Computed values

monoclinic BaGeP2 [C2/c, #15]; r2SCAN+rVV10; mean Bader charge (Ba): 1.39 e; mean Bader charge (Ge): 0.72 e; mean Bader charge (P): -1.06 e
tetragonal Y2Cr2O7 [I4_1/a, #88]; r2SCAN+U; field gradient Vzz (Y): -14.5 ×10²¹ V/m²; field gradient's asymmetry (Y): 0.31; field gradient Vzz (Cr): -6.63 ×10²¹ V/m²; field gradient's asymmetry (Cr): 0.85; quadrupole coupling size (Cr): 24.0 MHz; highest NQR line (Cr): 13.4 MHz
tetragonal CaPd6Sb [P4/mmm, #123]; r2SCAN meta-GGA; field gradient Vzz (Ca): 0.70 ×10²¹ V/m²; field gradient's asymmetry (Ca): 0.00; quadrupole coupling size (Ca): 0.691 MHz; highest NQR line (Ca): 0.148 MHz; field gradient Vzz (Sb): -2.94 ×10²¹ V/m²; field gradient's asymmetry (Sb): 0.00
tetragonal Cs2YbCl4 [I4/mmm, #139]; DFT (PBEsol); volume: 33.7 Å³/atom
FrCaBO3 [P213]; r2SCAN meta-GGA; energy above hull: 0.0 meV/atom; density: 4.82 g/cm³; formation energy with spin-orbit coupling: -2.749 eV/atom
rhombohedral Ca2Pd3In [R-3m, #166]; rVV10; formation energy: -0.71 eV/atom
rhombohedral ScNiRu2Ga4 [R-3m, #166]; r2SCAN meta-GGA; permittivity at 633 nm (ε1): -1.9; permittivity at 633 nm (ε2): 22
trigonal Cd6STe5 [P3m1, #156], Ag_Cd (site 4 of 6), substitution level 1/18; r2SCAN+D3(BJ)-ATM (remark: doubtful: it includes the strain energy of another functional's geometry); substitution energy: 1.48 eV
monoclinic SrCrF5 [C2/c, #15]; r2SCAN+U; field gradient Vzz (Sr): -3.00 ×10²¹ V/m²; field gradient's asymmetry (Sr): 0.81; quadrupole coupling size (Sr): 22.1 MHz; highest NQR line (Sr): 3.48 MHz; field gradient Vzz (Cr): 6.27 ×10²¹ V/m²; field gradient's asymmetry (Cr): 0.91
Y5S6 [C2/m]; r2SCAN meta-GGA; plasma frequency: 4.26 eV; rms Fermi velocity: 6.68 ×10⁵ m/s; resistivity times mean free path: 18.7 ×10⁻¹⁶ Ω m²; lowest plasma frequency: 3.82 eV; highest plasma frequency: 4.66 eV; resistivity times mean free path along best axis: 15.8 ×10⁻¹⁶ Ω m²
orthorhombic BiN2F5 [Immm, #71]; r2SCAN+D3(BJ) (remark: without LO-TO splitting); highest zone-center phonon: 2420 cm-1
monoclinic YNiNbO5 [P2_1/c, #14]; r2SCAN+U; formation energy: -2.75 eV/atom